DFT results

V3Si/Si(001) contact, with segregated Au / r2SCAN with HSE06 band edges (remark: this method failed its lab check) / n-type Schottky barrier height: 0.58 eV / p-type Schottky barrier height: 0.54 eV
(101) Mn5GeB2 surface [I4/mcm], outermost layer a half layer of Mn, subsurface Mn and B / r²SCAN / surface energy γ: 2.1 J m-2
Ba4N12Te [R-3] / r²SCAN / bare plasma frequency ω_pl: 1.20 eV / root-mean-square Fermi velocity: 1.60 ×10⁵ m/s / interconnect figure of merit ρλ: 61.1 ×10⁻¹⁶ Ω m² / smallest principal plasma frequency: 1.07 eV / largest intraband plasma frequency: 1.42 eV / best-axis ρλ: 43.1 ×10⁻¹⁶ Ω m²
LiAgGa2Se3Te [P1] / HSE06 / calculated minimum direct energy gap: 2.182 eV
HfC(100) [Fm-3m]/GeSe(100) [Pnma] / r2SCAN+rVV10 (remark: this method failed a lab check: work of separation) / work per unit area to separate the interface into two free surfaces: 0.69 J m-2
NiPdGe [P4/nmm], (001) surface, ending in Pd over Ge / r²SCAN / directionally averaged tensile surface stress: 1.7 N/m
CaYAu2In4 [Amm2] / r²SCAN / second-order elastic constant C44: 31.7 GPa / second-order elastic constant C55: 45.0 GPa / second-order elastic constant C66: 61.4 GPa
2H-molybdenum diselenide, on the r2SCAN+rVV10 structure / r2SCAN0 / calculated smallest direct band-gap energy E_g,dir: 2.51 eV; vs measured: smallest direct gap 1.6 eV (2H)
Ni3Sn [P6_3/mmc] / r2SCAN+rVV10 (remark: doubtful: it includes the strain energy of another functional's geometry) / E_form: -0.2 eV atom⁻¹; vs measured: formation enthalpy -97.3 kJ/mol (298 K)
Fr2RbH3 [I4/mmm], -3% biaxial strain in the (100) plane, other dimensions held / PBEsol / strain energy: 4.577 meV/atom / mean in-plane stress σ_∥ (positive = tensile): -0.871 GPa
Mg3Se2S [Cc], N on Se's site, site 4a at 0.38 0.25 0.63 / HSE06 / trap level E_t − E_v (0/1−): 0.88 eV / trap depth E_c − E_t (0/1−): 2.97 eV
SrZnAsO [P-3m1] / r²SCAN / lattice vibrational free energy at 50 K: 37 meV/atom / lattice vibrational free energy at 100 K: 34 meV/atom / lattice vibrational free energy at 200 K: 18 meV/atom / lattice vibrational free energy at 298 K: -9 meV/atom / lattice vibrational free energy at 600 K: -132 meV/atom / lattice vibrational free energy at 1000 K: -354 meV/atom
NaBaTiNbO6 [F-43m] / r²SCAN / O 2p PDOS per atom integrated over occupied states: 5.0 / centroid of the occupied O 2p PDOS (E_VBM = 0): -2.22 eV
CePtSi2 [Cmcm] / r²SCAN / net magnetization: 0.0 μB/atom
Nb2O2BrF5 [P-1] / rev-vdW-DF2 / volume: 18 Å³/atom
AgPbBi [C2/m] / PBEsol (remark: doubtful: the cells may differ in a second way, such as a distortion that only some of them made, so their differences needn't come from the stated change; without LO-TO splitting) / highest Γ-point phonon frequency: 115 1/cm
Rb5AgP2 [P6_3/mmc] / HSE06 / calculated smallest direct band-gap energy E_g,dir: 1.09 eV / calculated fundamental gap including spin–orbit effects: 0.87 eV
TaV4Al3 [Pmmm] / r²SCAN / average Bader volume per Ta atom: 20.9 Å3 / average Bader volume per V atom: 13.4 Å3 / average Bader volume per Al atom: 15.0 Å3
HfCo2Cu [P4/mmm] / r²SCAN / hafnium 5d density of states at the Fermi energy per eV per hafnium atom: 0.090 / cobalt 3d density of states at the Fermi energy per eV per cobalt atom: 0.64 / copper 3d density of states at the Fermi energy per eV per copper atom: 0.073
TiAl3(112) [I4/mmm]/GaN(11-20) [P6_3mc] / r2SCAN+rVV10 / shortest film–substrate distance: 1.94 angstrom / interfacial dipole shift: -0.123 eV
C14H13BN6ORuS [P-1] / r2SCAN+rVV10 shifted to the HSE06 gap / RI at 589 nm (vibration direction 15° from b): 1.76 / refractive index n at 44° from [100] (λ = 589 nm): 1.90 / 589 nm refractive index for polarization 37° off the c-axis: 2.01
KAgY2F8 [Pmmm] / r²SCAN / E_form: -3.7 eV atom⁻¹
Mo3CrB4 [Amm2] / r²SCAN / interband contribution to ε_2 at 0.5 eV: 102 / interband contribution to ε_2 at 0.75 eV: 71 / interband contribution to ε_2 at 1 eV: 42 / interband contribution to ε_2 at 1.25 eV: 36 / interband contribution to ε_2 at 1.5 eV: 34 / interband contribution to ε_2 at 2 eV: 23
Fe2Pd3Ge3 [P63/mcm], double counting: fixed, bands: r2scan, kelvin: 600 / r2SCAN+DMFT at 600 K with a fixed double counting, paramagnetic / DMFT bandgap E_g in the PM phase: 0.0 eV / DMFT long-time local moment along one axis in the paramagnetic state, maximum over sites: 1.36 μB / largest equal-time local moment ⟨m_z²⟩^(1/2) from dynamical mean-field theory (DMFT): 2.09 μB